Computed values

Zr₂NiPt in P2₁/m, No. 11 was studied in r²SCAN, where its resistivity times mean free path along worst axis equals 24.0 ×10⁻¹⁶ Ω m².

Within TASK, MgZn₃Po₄ in P4̄3m, No. 215 is found to have a mean electron mass of 0.07 electron masses.

Within r²SCAN+D3(BJ), Sr₂PAt in R3̄m, No. 166 is found to have a mean electronic relative permittivity of 5.380, a long-wavelength refractive index (mean over directions) of 2.320 and a birefringence (extraordinary less ordinary index) of -0.045.

BaLa3Se4 in Cmmm was studied in r²SCAN+rVV10, where its mean interband ε2 from 800 to 2500 nm equals 2.7.